Simulation summary

compound	space group	method	result
Ac3GaBr3	Pm-3m	r2SCAN+rVV10	cell volume (Z = 1) 254.9 Å³; volume per atom 36.42 Å³
Sn₃Ge	I4̄2d, #122	MACE-MPA-0 (machine-learned potential)	cell volume 415.8 Å³; number of formula units Z 4; volume per atom 25.99 Å³
Cd₂Ag₂ScLaSb₄	P3m1, #156	PET-OMAD-S (machine-learned potential)	cell volume 517.3 Å³; number of formula units Z 2; volume per atom 25.86 Å³
HgCdSeTe	P3m1	LDA	cell volume 119.7 Å³; number of atoms in the cell 4; volume per atom 29.91 Å³
BaS₃	Aea2, #41	HSE06	cell volume 462.5 Å³; number of atoms in the cell 16
Mo₂Sn₃SSe₉	P3m1, #156	r2SCAN+rVV10	cell volume 354.7 Å³; number of atoms in the cell 15
Cu2GeS2Se	Imm2	LDA	cell volume (12 atoms) 226.3 Å³
ordered Rb₀.₅K₀.₅ZnP	P3̄m1, #164	PBEsol	cell volume (6 atoms) 146.5 Å³
AlZn₅Sr₆	Cmmm, #65	r2SCAN	cell volume (Z = 2) 712.5 Å³
RhZrSbSe5	C2/m	r2SCAN+rVV10	cell volume 770.6 Å³; number of atoms in the cell 32; volume per atom 24.08 Å³
ZnPbF₆	R3̄, #148	r2SCAN+rVV10	cell volume (hexagonal axes) 317.0 Å³; number of formula units Z 3
CrCu₄F₇	R3m, #160	PBE+U	cell volume (hexagonal axes, Z = 3) 535.0 Å³
Al2MoSe4	P-1	r2SCAN+rVV10	cell volume (Z = 6) 977.3 Å³
ordered Sr₀.₅Ca₀.₅ZrO₃	Cmmm, #65	rigid-ion Morse (force field)	cell volume 274.8 Å³; number of atoms in the cell 20
Pd2PtB2	C2	r2SCAN	cell volume 243.1 Å³; number of formula units Z 4
Cu₂KCsO₂	Amm2, #38	r2SCAN+rVV10	cell volume 280.3 Å³; number of formula units Z 2
MoV₁₀	C2/m, #12	r2SCAN	cell volume 296.0 Å³; number of atoms in the cell 22
Sc₂TeN	P4/mmm, #123	PET-OMAD-S (machine-learned potential)	cell volume (4 atoms) 73.79 Å³; volume per atom 18.45 Å³
CuRhMgY	F4̄3m, #216	r2SCAN	cell volume 286.6 Å³; number of atoms in the cell 16
K3RbZnAs2	R3m	r2SCAN	cell volume (hexagonal axes) 787.9 Å³; number of atoms in the cell 21; volume per atom 37.52 Å³
rock-salt ZnO	Fm-3m	r2SCAN	cell volume (Z = 4) 78.18 Å³
BaRhIrAs2	I-4m2	r2SCAN	cell volume (10 atoms) 214.4 Å³
In₂TeSe	P6̄m2, #187	rev-vdW-DF2	cell volume 530.5 Å³; number of formula units Z 4
Sr4BaO5	I4/mmm	PBEsol+D3(BJ)	cell volume (20 atoms) 344.0 Å³